compound & space group & system & experimental value & theory & γ [mJ/(mol K²)] \\
\hline
RuIr3 & P-6m2, #187 & - & - & PBEsol+DMFT & 11.280 \\
Ta4MoSi3C8 & P3m1, #156 & - & - & PBEsol+DMFT & 18.00 \\
CoNi2Pd & R-3m, #166 & - & - & PBEsol+DMFT & 78.44 \\
CrNi4 & I4/m, #87 & - & - & PBEsol+DMFT & 26.755 \\
Sc2Rh6B & Fm-3m & - & - & PBEsol+DMFT & 15.687 \\
gamma′-Ni3Al & Pm-3m & +1.2% biaxial strain in the (110) plane & unstrained Ni3Al (Pm-3m): Sommerfeld coefficient 35.732 mJ/(mol K²) & PBEsol+DMFT & 21.700 \\
Co2RuSi2 & I4/mmm, #139 & - & - & PBEsol+DMFT & 21.710 \\
Co2Ni3(10-11) & R-3m, #166 & slab thickness = 8.4 Å & - & PBEsol+DMFT & 125.10 \\
RhPtCuAl6 & P4mm & - & - & PBEsol+DMFT & 8.730 \\
CoNi7 & Cmmm, #65 & - & - & PBEsol+DMFT & 200.96 \\
Mo3VS2Se6 & Pm, #6 & (001) in-plane biaxial strain of +1.2% & - & PBEsol+DMFT & 10.45 \\
Mn4GaGe3 & R3, #146 & (10-10) in-plane biaxial strain of +1.2% & - & PBEsol+DMFT & 93.04 \\
Mo & Ibam, #72 & - & Mo (Im-3m): Sommerfeld coefficient 1.83 mJ/(mol K²) (natural isotopic composition) & PBEsol+DMFT & 3.109 \\
Cr2CO & Cmcm, #63 & - & - & PBEsol+DMFT & 26.856 \\
TiVPtS6 & Cm, #8 & under biaxial strain of -3% in the (010) plane, other dimensions fixed & - & PBEsol+DMFT & 33.210 \\
TiTa2Mo & Fm-3m & - & - & PBEsol+DMFT & 16.188 \\
Ru2IrNi2Al5 & P4mm, #99 & ε_[100] = -3%, uniaxial & - & PBEsol+DMFT & 11.30 \\
Zn2Fe3Ge & R-3m & - & - & PBEsol+DMFT & 101.40 \\
RhPtAl2 & I4/mmm, #139 & - & - & PBEsol+DMFT & 2.528 \\
Gd2MnFe2 & Immm, #71 & external pressure of 2.5 GPa & - & PBEsol+DMFT & 22.465 \\
Hf3TiCN3 & Pm-3m, #221 & - & - & PBEsol+DMFT & 7.616 \\
CaRuCuSi2 & I-4m2 & -1% biaxial strain in the (001) plane & - & PBEsol+DMFT & 6.555 \\
Sc3CoPt2 & P4/mmm, #123 & under biaxial strain of +1.5% in the (001) plane, other dimensions fixed & - & PBEsol+DMFT & 17.070 \\
Ni4Cu5Al3 & P3m1, #156 & - & - & PBEsol+DMFT & 14.51 \\
HfPdGe & P6_3mc, #186 & - & - & PBEsol+DMFT & 2.178 \\
Ti4Fe2As3 & Amm2, #38 & - & - & PBEsol+DMFT & 55.935 \\
PdNO2Br6 & Cmmm, #65 & external pressure of 1.5 GPa & - & PBEsol+DMFT & 23.66 \\
alpha-Nb3Br8 & - & - & - & PBEsol+DMFT & 35.56 \\
Sc2NiSb & Amm2, #38 & at the lattice parameters of Sc2NiAs & - & PBEsol+DMFT & 5.564 \\
RuAl2 & I4/mmm, #139 & - & - & PBEsol+DMFT & 0.642 \\
TiCo3Al2 & P4/mmm, #123 & - & - & PBEsol+DMFT & 17.532 \\
Co2NiIr2Al5 & P1 & Cm order & - & PBEsol+DMFT & 25.39 \\